Calculated properties

| Crystal | Space group | Method | Result |
|---|---|---|---|
| SrCa₂As₂P | Amm2 | DFT (PBEsol) | unit cell volume 631.9 Å³; number of atoms in the cell 24 |
| Na₄CeTb₃S₈ | R3̄m | DFT (r2SCAN) | cell volume V (hexagonal axes) 1121 Å³; number of atoms in the cell 48 |
| CoFe5(PO4)6 | R3 | r2SCAN+U | cell volume (hexagonal axes) 1277 Å³; number of atoms in the cell 108 |
| Si₃GeC₄ | P4̄3m | PET-OMAD-S (machine-learned potential) | volume of the conventional unit cell 85.70 Å³; number of formula units Z 1 |
| Li3SbSe2S2 | Fmm2 | DFT (PBEsol) | volume of the conventional unit cell 733.6 Å³; number of formula units Z 4 |
| β-GaSe | P63/mmc | PET-OMAD-S+D3(BJ) (machine-learned potential) | unit cell volume 183.5 Å³; number of formula units Z 4 |
| HfAu₂Zn | Fm3̄m | DFT (PBEsol) | conventional cell volume 274.3 Å³; number of formula units Z 4 |
| YMg₂Ti₃S₈ | R3̄m | DFT (r2SCAN) | unit cell volume (hexagonal axes) 884.1 Å³; number of formula units Z 3 |